r2SCAN+rVV10 gives monoclinic Ta2PtSe4S2 [C2/m] a unit-cell volume of 382.0 Å³ and a number of formula units Z of 2.